According to r2SCAN+rVV10 with HSE06 band edges, a nitrogen-for-selenium substitution (NSe) in HgZn2Se3 in Cc (at (0.14, 0.26, 0.87) on Wyckoff site 4a, growth optimized to form this defect) has a formation energy at the VBM for charge state +1 of 4.50 eV, a formation energy at the VBM for charge state 0 of 3.83 eV and a formation energy at the VBM for charge state -1 of 3.86 eV.
According to r2SCAN with HSE06 band edges, a zirconium vacancy (VZr) in Mg4ZrN4 in P-1 (at the defect's most favorable μ limit) (remark: further charges may be stable) has a formation energy at the VBM for charge state -2 of 9.90 eV, a formation energy at the VBM for charge state -3 of 11.55 eV and a formation energy at the VBM for charge state -4 of 13.95 eV.
According to r2SCAN+rVV10 with HSE06 band edges, Fe on Mo's site in 3R-MoTe2 in R3m (in the growth that favours it most) has a formation energy at the VBM for charge state +2 of 0.92 eV, a formation energy at the VBM for charge state +1 of 1.07 eV, a formation energy at the VBM for charge state 0 of 1.25 eV, a formation energy at the VBM for charge state -1 of 1.91 eV, a formation energy at the VBM for charge state -2 of 3.08 eV and a formation energy at the VBM for charge state -3 of 4.39 eV.
At the r2SCAN with HSE06 band edges level, a beryllium-for-boron substitution (BeB) in Cu2AlBSe4 in I-4 (at the defect's most favorable μ limit) shows a formation energy at the VBM for charge state 0 of 0.54 eV and a formation energy at the VBM for charge state -1 of 0.64 eV.
According to r2SCAN with HSE06 band edges, a fluorine interstitial (F(i)) in 6H-RbMgF3 (at the defect's most favorable μ limit) has a formation energy at the VBM for charge state 0 of 2.43 eV and a formation energy at the VBM for charge state -1 of 5.74 eV.
At the r2SCAN with HSE06 band edges level, a magnesium vacancy (VMg) in MgZrN2 in I41/amd (at the defect's most favorable μ limit) shows a formation energy at the VBM for charge state +4 of 2.54 eV, a formation energy at the VBM for charge state +3 of 3.37 eV, a formation energy at the VBM for charge state +2 of 4.32 eV and a formation energy at the VBM for charge state -2 of 5.37 eV.
According to r2SCAN with HSE06 band edges, Cl on O's site in Ag3BiO3 in I41 (site 8b at 0.04 0.28 0.65, in equilibrium with the phases into which the crystal would decompose) (remark: further charges may be stable) has a formation energy at the VBM for charge state +1 of 0.47 eV and a formation energy at the VBM for charge state -1 of 4.49 eV.
According to r2SCAN with HSE06 band edges, a scandium interstitial (Sc(i)) in Sc4In2O9 in P-3c1 (at the defect's most favorable μ limit) (remark: further charges may be stable) has a formation energy at the VBM for charge state +3 of -5.66 eV and a formation energy at the VBM for charge state +2 of -1.87 eV.
According to r2SCAN+rVV10 with HSE06 band edges, a carbon-for-phosphorus substitution (CP) in MgSnAsP in I212121 (at the defect's most favorable μ limit) has a formation energy at the VBM for charge state +1 of 3.70 eV, a formation energy at the VBM for charge state 0 of 3.38 eV and a formation energy at the VBM for charge state -1 of 3.58 eV.
According to r2SCAN+rVV10 with HSE06 band edges, a tantalum-for-molybdenum substitution (TaMo) in P-Cu2MoS4 (at the defect's most favorable μ limit) has a formation energy at the VBM for charge state 0 of 0.45 eV and a formation energy at the VBM for charge state -1 of 1.20 eV.
At the r2SCAN with HSE06 band edges level, a nitrogen-for-oxygen substitution (NO) in low-temperature La2WO6 (at (0.0, 0.29, 0.82) on Wyckoff site 4a, growth optimized to form this defect) shows a formation energy at the VBM for charge state +3 of -3.14 eV, a formation energy at the VBM for charge state +2 of -1.51 eV, a formation energy at the VBM for charge state 0 of 2.60 eV and a formation energy at the VBM for charge state -1 of 4.01 eV.
According to r2SCAN with HSE06 band edges, a samarium-for-yttrium substitution (SmY) in Y2ScInS6 in R3 (at (0, 0, 0.5) on Wyckoff site 3a, growth optimized to form this defect) has a formation energy at the VBM for charge state +2 of -0.40 eV, a formation energy at the VBM for charge state 0 of 0.22 eV and a formation energy at the VBM for charge state -2 of 5.98 eV.
According to r2SCAN with HSE06 band edges, a lanthanum vacancy (VLa) in SrLaMgTaO6 in Pc (at the defect's most favorable μ limit) has a formation energy at the VBM for charge state -3 of 8.88 eV.
At the r2SCAN+rVV10 with HSE06 band edges level, a cadmium vacancy (VCd) in Cd2SeS in P3m1 (Wyckoff position 1b at (1/3, 2/3, 0.48), growth conditions that minimize the defect formation energy) (remark: further charges may be stable) shows a formation energy at the VBM for charge state +4 of 2.35 eV, a formation energy at the VBM for charge state +3 of 1.75 eV, a formation energy at the VBM for charge state +2 of 1.54 eV, a formation energy at the VBM for charge state 0 of 2.27 eV, a formation energy at the VBM for charge state -1 of 2.61 eV and a formation energy at the VBM for charge state -2 of 3.64 eV.
At the r2SCAN+rVV10 with HSE06 band edges level, a tellurium vacancy (VTe) in Cd3TeS2 in Fdd2 (at the defect's most favorable μ limit) (remark: further charges may be stable) shows a formation energy at the VBM for charge state +2 of -0.32 eV and a formation energy at the VBM for charge state 0 of 1.40 eV.
According to r2SCAN with HSE06 band edges, a fluorine-for-sulfur substitution (FS) in BaCu2GeS4 in P3121 (growth environment most conducive to this defect, lattice site 6c (0.05, 0.53, 0.05)) has a formation energy at the VBM for charge state +1 of 0.60 eV, a formation energy at the VBM for charge state 0 of 2.19 eV and a formation energy at the VBM for charge state -1 of 3.18 eV.
According to r2SCAN with HSE06 band edges, a fluorine-for-oxygen substitution (FO) in CaNb2O4 in Pbcm (4d position, fractional coordinates 0.49, 0.64, 0.25, optimal growth conditions for forming this defect) (remark: further charges may be stable) has a formation energy at the VBM for charge state -1 of 2.87 eV.
According to r2SCAN with HSE06 band edges, an aluminum-for-silicon substitution (AlSi) in Mg2SiO4 in Cmc21 (at the defect's most favorable μ limit) (remark: further charges may be stable) has a formation energy at the VBM for charge state 0 of 0.38 eV and a formation energy at the VBM for charge state -1 of 1.91 eV.
According to r2SCAN with HSE06 band edges, a fluorine-for-oxygen substitution (FO) in PbAs2O6 in P-31m (at the defect's most favorable μ limit) has a formation energy at the VBM for charge state +1 of -1.02 eV, a formation energy at the VBM for charge state 0 of 2.01 eV and a formation energy at the VBM for charge state -1 of 4.51 eV.
According to r2SCAN with HSE06 band edges, a gallium vacancy (VGa) in AgZnGaS3 in Cm (at the defect's most favorable μ limit) has a formation energy at the VBM for charge state +1 of 1.68 eV, a formation energy at the VBM for charge state -2 of 3.51 eV and a formation energy at the VBM for charge state -3 of 5.17 eV.
At the r2SCAN with HSE06 band edges level, Y vacancy in Ba2YTaO6 in Fm-3m (in the growth that favours it most) (remark: The perfect crystal gains by a distortion that a defect or a carrier set off in another calculation, so it is probably unstable at 0 K, and these numbers are for the undistorted form) shows a formation energy at the VBM for charge state 0 of 4.20 eV, a formation energy at the VBM for charge state -1 of 6.15 eV and a formation energy at the VBM for charge state -3 of 7.74 eV.
According to r2SCAN+rVV10 with HSE06 band edges, antisite tellurium on the gallium sublattice (TeGa) in defect chalcopyrite ZnGa2Te4 (growth environment most conducive to this defect, lattice site 2c (0, 0.5, 0.25)) has a formation energy at the VBM for charge state +1 of 0.87 eV, a formation energy at the VBM for charge state 0 of 1.46 eV, a formation energy at the VBM for charge state -1 of 2.49 eV, a formation energy at the VBM for charge state -2 of 4.04 eV and a formation energy at the VBM for charge state -3 of 5.78 eV.
At the r2SCAN with HSE06 band edges level, an aluminum-for-zirconium substitution (AlZr) in HfZrO4 in P-1 (at the defect's most favorable μ limit) shows a formation energy at the VBM for charge state +1 of 1.70 eV, a formation energy at the VBM for charge state 0 of 2.67 eV and a formation energy at the VBM for charge state -1 of 3.87 eV.
At the r2SCAN with HSE06 band edges level, a phosphorus-for-sulfur substitution (PS) in BiRhS in P213 (at the defect's most favorable μ limit) shows a formation energy at the VBM for charge state 0 of 1.47 eV and a formation energy at the VBM for charge state -1 of 1.47 eV.